Calculated properties

## La9Ga4 (space group I4/m)
DFT-PBEsol results
volume of the conventional unit cell: 750.5 Å³
number of formula units Z: 2

## Cs2TcO3F3 (space group R3m)
DFT (r2SCAN) results
volume of the conventional unit cell (hexagonal axes): 563.2 Å³
number of atoms in the cell: 27